Formula & Space group & Case & Theory & Remark & Result & measured \\
\hline
rhombohedral CsLi2RhCl6 & R-3, no. 148 & at 6 GPa & HSE06 & - & computed smallest direct gap 3.859 eV & - \\
cubic RbPbIrH6 & F-43m, no. 216 & - & r2SCAN+rVV10 & - & computed smallest direct gap 2.471 eV & - \\
triclinic SnCd2ZnSe4 & P1, no. 1 & - & HSE06 & - & computed smallest direct gap 1.975 eV & - \\
trigonal Ba2SeH2 & P-3m1, no. 164 & at 2 GPa & DD-r2SCANH & - & computed smallest direct gap 3.994 eV & - \\
cubic Rb2Pt & Fm-3m, no. 225 & using the K2Pt cell parameters & HSE06 & - & computed smallest direct gap 2.387 eV & - \\
trigonal NaLi2YP2 & P-3m1, no. 164 & using the NaLi2AcP2 cell parameters & PBEsol & - & computed smallest direct gap 1.296 eV & - \\
pyrochlore lanthanum stannate & - & +2.25% shear deformation between [001] and [110] & PBEsol & - & computed smallest direct gap 2.825 eV & unstrained La2Sn2O7 (pyrochlore, Fd-3m): band gap = 4.5 eV \\
monoclinic C31H19N3 & Cc, no. 9 & - & CAM-B3LYP & - & computed smallest direct gap 5.979 eV & - \\
orthorhombic Sc2S2Te & Immm, no. 71 & biaxial ε∥ = -1.5%, (001) plane & GW (G₀W₀@r2SCAN) & - & computed smallest direct gap 2.641 eV & - \\
In2AlB2N5 & R3m & - & MS0 & - & computed smallest direct gap 0.918 eV & - \\
rhombohedral InAl3Sb2As2 & R3m, no. 160 & - & HSE06 & - & computed smallest direct gap 0.361 eV & - \\
monoclinic InGa5Te3Se3 & Cm, no. 8 & at 0.5 GPa & HSE06+D3(BJ) & - & computed smallest direct gap 1.626 eV & - \\
C40 CrSi2 & P6222 & +4.5% uniaxial strain along [11-20] & HSE06 & - & computed smallest direct gap 1.488 eV; energy relative to the unstrained cell 27.47 meV/atom; uniaxial stress, positive in tension 16.36 GPa & unstrained CrSi2 (P6222): smallest direct gap = 0.67 eV (optical absorption) \\
triclinic Sc2Si4O11 & P-1, no. 2 & - & evGW0@r2SCAN & - & computed smallest direct gap 7.571 eV & - \\
cubic Sr2AgAs & Fm-3m, no. 225 & - & WC & doubtful: the gap is so narrow that the bands may be crossed or inverted & computed smallest direct gap 0.250 eV & - \\
monoclinic Mg4S2I3Br & Cm, no. 8 & - & r2SCAN+D3(BJ)-ATM & - & computed smallest direct gap 3.058 eV & - \\
B3 magnesium monosulfide & - & - & GW (G₀W₀@PBE) & - & computed smallest direct gap 4.966 eV & - \\
tetragonal Cd2AsBr & I-42d, no. 122 & - & PBEsol+D3 & - & computed smallest direct gap 0.668 eV & - \\
tetragonal Ca3GeSe4 & P4/mmm, no. 123 & - & TASK & - & computed smallest direct gap 1.365 eV & - \\
CdHg3Te4 & Pmn21 & -2.25% biaxial strain in the (001) plane & M06-SX & - & computed smallest direct gap 0.450 eV & - \\
CsCl2 & I4/mmm & -1% uniaxial strain along [100] & r²SCAN & - & computed smallest direct gap 2.680 eV & - \\
rhombohedral Ga2Al5P7 & R3m, no. 160 & - & HSE06 & - & computed smallest direct gap 3.018 eV & - \\
trigonal Cd2Al2Se3Te2 & P-3m1, no. 164 & - & MGGAC & - & computed smallest direct gap 2.048 eV & - \\
PtCuPS2 & Cmc21 & - & r2SCAN-L & doubtful: the gap is so narrow that the bands may be crossed or inverted & computed smallest direct gap 0.575 eV & - \\